Calculated properties

At the r²SCAN+rVV10 level, the CsCl-type TbMg(110)/C49 ZrSi2(001) interface shows a work of separation of 2.45 J/m², a shortest distance across of 2.59 Å and a contact potential of -0.78 eV.
At the r²SCAN+rVV10 level, Tl(0001) on W2C(101) (ζ-Fe2N structure) shows a work of separation of 1.83 J/m², a work of adhesion (at most twice the metal's surface energy) of 0.94 J/m², a contact angle of 0 degrees and a spacing of 2.24 Å.
At the r²SCAN+rVV10 level, the face-centered cubic Pd(111)/cubic HfW2(111) interface shows a work of separation of 5.56 J/m², a shortest distance across of 2.66 Å and a contact potential of 0.279 eV.
According to r²SCAN+rVV10, the hexagonal AlN(10-10)/trigonal Mg4Ta2O9(0001) interface has a work of separation of 2.02 J/m², a shortest distance across of 1.88 Å and an interface dipole of 2.41 eV.
According to r²SCAN+rVV10, the cubic RbF(100)/monoclinic As2Te3(001) interface, fit 2 has a work of separation of 0.197 J/m², a shortest distance across of 3.03 Å and an interface dipole of -0.353 eV.
At the r²SCAN+rVV10 level, the orthorhombic RuGa2(001)/cubic GeTe(111) interface shows a work of separation of 1.40 J/m², a shortest distance across of 2.33 Å and an interface dipole of 0.114 eV.
At the r²SCAN+rVV10 level, the B2 HoHg(110)/chalcopyrite CuAlTe2(110) interface (remark: this method failed a lab check: work of separation) shows a work of separation of 1.40 J/m².
At the r²SCAN+rVV10 level, the hexagonal MoTe2(0001)/cubic ScN(100) interface shows a work of separation of 0.542 J/m², a shortest distance across of 3.20 Å and an interface dipole of 0.396 eV.
According to r²SCAN+rVV10, the orthorhombic Ni2Si(100)/cubic CuI(110) interface (remark: this method failed a lab check: work of separation) has a work of separation of 1.26 J/m².
At the r²SCAN+rVV10 level, R-3c RhF3(01-12) on P63mc ZnO(10-10) shows a work of separation of 1.38 J/m², a shortest distance across of 1.92 Å and an interface dipole of 2.11 eV.
At the r²SCAN+rVV10 level, P6/mmm TiB2(10-11) on P63/mmc AuSn(0001), fit 4 shows a work of separation of 1.88 J/m², a shortest distance across of 2.15 Å and a contact potential of 0.501 eV.
According to r²SCAN+rVV10, the cubic Ir(100)/ε-GaSe(0001) interface (remark: this method failed a lab check: work of separation) has a work of separation of 1.18 J/m².
According to r²SCAN+rVV10, the orthorhombic Rb2S5(001)/orthorhombic P(010) interface has a work of separation of 0.281 J/m², a shortest distance across of 3.24 Å and an interface dipole of -0.326 eV.
At the r²SCAN+rVV10 level, Cmcm CaAg(010) on P2/c MgWO4(010) (remark: this method failed a lab check: work of separation) shows a work of separation of 0.97 J/m².
According to r²SCAN+rVV10, the tetragonal Nb3Si2(100)/fcc Cu(111) interface, fit 4 has a work of separation of 3.21 J/m², a shortest distance across of 2.33 Å and a contact potential of -1.47 eV.
According to r²SCAN+rVV10, the orthorhombic MoP2(010)/wurtzite-derived Zn2PN3(100) interface (remark: this method failed a lab check: work of separation) has a work of separation of 0.80 J/m².
According to r²SCAN+rVV10, the 3C-Ag(100)/olivine-type BeAl2O4(010) interface (remark: this method failed a lab check: work of separation) has a work of separation of 0.797 J/m².
According to r²SCAN+rVV10, the trigonal BaMg2Sb2(0001)/orthorhombic InI(111) interface, fit 2 has a work of separation of 0.554 J/m², a shortest distance across of 2.81 Å and an interface dipole of -0.402 eV.
According to r²SCAN+rVV10, the L12 VRh3(111)/orthorhombic Cu3Sn(100) interface has a work of separation of 3.96 J/m², a shortest distance across of 2.63 Å and a contact potential of 0.244 eV.
At the r²SCAN+rVV10 level, the cubic RbCl(100)/trigonal ZrS2(0001) interface shows a work of separation of 0.228 J/m², a shortest distance across of 3.53 Å and an interface dipole of -0.176 eV.
At the r²SCAN+rVV10 level, the monoclinic V2O5(001)/orthorhombic Al2TiO5(010) interface shows a work of separation of 0.247 J/m², a shortest distance across of 2.05 Å and an interface dipole of -0.681 eV.
According to r²SCAN+rVV10, Fm-3m PbS(100) on P63/mmc MoTe2(0001) has a work of separation of 0.40 J/m², a shortest distance across of 3.73 Å and an interface dipole of -0.10 eV.
At the r²SCAN+rVV10 level, the cubic LaMg(100)/tetragonal K2HgO2(001) interface (remark: this method failed a lab check: work of separation) shows a work of separation of 3.18 J/m².
At the r²SCAN+rVV10 level, the tetragonal LaCuOS(001)/orthorhombic AlInN2(100) [wurtzite (11-20)] interface shows a work of separation of 2.42 J/m², a shortest distance across of 1.85 Å and an interface dipole of -0.22 eV.